{"formula": "CaLaNi2Si2", "sg": "P-3m1, #164", "case": "(01-12)-oriented surface", "xc": "r2SCAN", "remark": "on (01−12), with the saddle 0.02 eV below the gas", "r2SCAN NH3(g) dissociative chemisorption barrier [eV]": 0.00}